Calculated properties

| compound | space group | case | theory | remark | Seebeck coefficient at 600 K (doping 1e+18 per cm³) [μV/K] | Seebeck coefficient at 600 K (doping 1e+19 per cm³) [μV/K] | Seebeck coefficient at 600 K (doping 1e+20 per cm³) [μV/K] | Seebeck coefficient at 600 K (doping 1e+21 per cm³) [μV/K] |
|---|---|---|---|---|---|---|---|---|
| bismuth tantalate | #30 | holes | HSE06 with spin–orbit coupling | - | 777 | 579 | 382 | 195 |
| Li₅ReN₄ (lithium rhenium nitride) | #59 | electrons | HSE06 with spin–orbit coupling | - | -684 | -486 | -292 | -126 |
| vanadium oxytrifluoride | #14 | holes | HSE06 with spin–orbit coupling | The holes are so heavy that they may hop rather than move in bands, which the calculation assumes | 869 | 670 | 472 | 273 |
| RbSr₄(BO₃)₃ | #40 | holes | HSE06 with spin–orbit coupling | The holes are so heavy that they may hop rather than move in bands, which the calculation assumes | 753 | 554 | 356 | 152 |